Computed values

Crystal; Space group; System; Functional; Remark; Result
face-centered cubic Ag(111)/monoclinic InNbO₄(010); -; -; r2SCAN+rVV10; -; "shortest interatomic distance across the interface 2.31 Å; interface dipole (ID) -0.354 eV"
RuPtP₄; #4; -; r2SCAN+rVV10; -; O₂ uptake by weight in the first reaction step 9.5 %
ordered Sc₂P₀.₅As₀.₅Bi; #10; -; MS2; -; D(E) averaged from about 0.2 eV below to about 0.2 eV above E_F 0.250 states/eV per atom
cubic NiAl(111) deposited on tetragonal K₂PdCl₄(100); -; -; r2SCAN+rVV10 with HSE06 band edges; this method failed a lab check: a barrier's change between two metals on one substrate; "electron barrier height 0.935 eV; hole barrier height 2.11 eV"
La₂RuAgGa; #11; -; r²SCAN; -; "mean Bader basin volume V_Bader of La 24.7 Å³; mean Bader basin volume V_Bader of Ru 24.4 Å³; mean Bader basin volume V_Bader of Ag 29.2 Å³; mean Bader basin volume V_Bader of Ga 20.3 Å³"
magnesium tungstate (MgWO₄); #88; -; r²SCAN; -; minimum optical phonon frequency ω_min at the Γ point (imaginary modes negative) 75.87 cm-1
C₁₈H₁₅NO₆; #2; -; r2SCAN+rVV10; -; "electric field gradient (EFG) V_zz at nitrogen nuclei -2.42 ×10²¹ V/m²; asymmetry parameter of the electric field gradient at N 0.08; unsigned quadrupole coupling constant (QCC) of N 1.20 MHz; highest nuclear quadrupole resonance frequency of nitrogen 0.922 MHz"
TiAgF₆; #2; biaxially strained by +1.5% in the (001) plane; r²SCAN; -; minimum optical phonon frequency ω_min at the Γ point (imaginary modes negative) 87.34 cm-1
C₁₆H₂₁NOTi; #2; -; r2SCAN+rVV10; -; energy separation between the two highest valence bands 0.02 eV
monolayer Mo₀.₇₅W₀.₂₅Te₂ stacked on monolayer WSSe; -; -; r2SCAN+rVV10; -; "interlayer adhesion energy 17.5 meV/Å^2; interlayer distance 3.74 Å; interfacial dipole shift -0.0115 eV"
BaPd3P2; C2/m; -; r²SCAN; -; "Ba 5d partial density of states at the Fermi level per eV per Ba atom 0.36; Pd 4d partial density of states at the Fermi level per eV per Pd atom 0.33; P 3p partial density of states at the Fermi level per eV per P atom 0.44"
27R-silicon carbide; -; temp. 600 K; r²SCAN; -; "lattice thermal conductivity along the a axis 140 W/(m·K); lattice thermal conductivity along the b axis 140 W/(m·K); lattice thermal conductivity along the c axis 110 W/(m·K)"